Simulation summary

InMoO6 [P-1] by r²SCAN+rVV10 → computed band gap 2.83 eV
MnTa$_4$Si [P4/mcc, no. 124] by r²SCAN → states at the Fermi level per eV per atom of its element (Ta 5d) 0.81, states at the Fermi level per eV per atom of its element (Mn 3d) 0.70, states at the Fermi level per eV per atom of its element (Si 3p) 0.12
BiAsSe [Pnma], at 600 K by r²SCAN+rVV10 → median speed (heat carriers along the best direction) 1.4 km/s, median lifetime (heat carriers along the best direction) 4.4 ps
Zn$_2$PdMg$_3$Y$_3$ [P$\bar{6}$2m, no. 189] by r²SCAN → volume 22.4 Å³ per atom
NiAs-type barium monoxide by r²SCAN → share of the positive part of the expansion at 300 K that modes with a negative Grüneisen parameter cancel, by r2SCAN 0.00 %, mean linear thermal expansion at 300 K in the full quasi-harmonic approximation by r2SCAN 17.6 10⁻⁶/K, thermal pressure coefficient from 300 to 1000 K by r2SCAN 3.64 MPa/K [measured: BaO (B1, Fm-3m): linear thermal expansion coefficient = 17.8 10⁻⁶/K (293 to 1148 K)]
sodium niobium oxide [Pm$\bar{3}$m, no. 221] by r²SCAN shifted to the HSE06 gap → onset of direct absorption at 10 per μm 3.93 eV, direct absorption at 589 nm 0.00 per μm, efficiency of an ideal solar cell 0.5 μm thick by direct absorption 0.1 %
RhAg$_2$Br$_6$ [P$\bar{3}$1m, no. 162] by HSE06 → computed gap of one spin 2.39 eV
GaInPb$_2$Te$_5$ [P2$_1$/c, no. 14] by r²SCAN+rVV10 → density 6.37 g/cm³, energy above competing phases 55 meV/atom, cohesive energy 3.10 eV/atom
SrSnP2O8 [P-3] by optB86b-vdW → computed widest gap near the Fermi level 4.035 eV, computed gap between filled and empty levels 4.035 eV [measured: SrSnP2O8 (phase not stated): optical gap = 3.76 eV (UV absorption edge, UV-Vis absorption)]
cubic CuCl (110)/monoclinic Y$_2$SiO$_5$ (20$\bar{1}$) interface by r²SCAN+rVV10 → work of separation 0.75 J/m², shortest distance across 1.84 Å, interface dipole 0.86 eV
D0a Ni$_3$Nb by r²SCAN → mean on site force constant (Nb) 196 N/m, mean on site force constant (Ni) 144 N/m
lithium niobite (LiNbO$_2$), substitutional cobalt impurity at the niobium site (Co$_\text{Nb}$), doped with 5.56% cobalt by HISS → computed gap between filled and empty levels 0.599 eV, net spin moment of the cell 4 μB, largest spin moment on one atom 2.440 μB
GaInAg$_2$Se$_4$ [I$\bar{4}$, no. 82], (101) surface, Ag-terminated, with Se beneath and, on the other side, Se-terminated, with Ga, Se and In beneath by r²SCAN+rVV10 → mean surface energy 0.47 J/m², mean tensile surface stress averaged over directions 0.2 N/m
tetragonal strontium hafnate, interstitial oxygen (O$_\text{i}$) by r²SCAN with HSE06 band edges (remark: further charges may be stable; The perfect crystal gains by a distortion that a defect or a carrier set off in another calculation, so it is probably unstable at 0 K, and these numbers are for the undistorted form) → zero phonon line (electron capture at charge 0) 3.24 eV, relaxation energy (electron capture at charge 0) 3.42 eV
VYGe$_3$ [P6$_3$/mmc, no. 194] by r²SCAN (remark: metallic, and in good metals electrons carry most of the heat) → bulk over shear modulus 1.73, longitudinal sound speed 5.18 km/s, transverse sound speed 2.96 km/s, mean sound speed 3.29 km/s, Debye temperature 370 K, minimum lattice thermal conductivity 0.88 W/(m K)
NiCoSc$_2$ [P4/mmm, no. 123] by r²SCAN → electrons per atom (filled shells, Sc 3d) 2.0, band centre from the Fermi level (filled shells, Sc 3d) -2.01 eV, electrons per atom (filled shells, Co 3d) 7.9, band centre from the Fermi level (filled shells, Co 3d) -1.94 eV, electrons per atom (filled shells, Ni 3d) 8.9, band centre from the Fermi level (filled shells, Ni 3d) -2.11 eV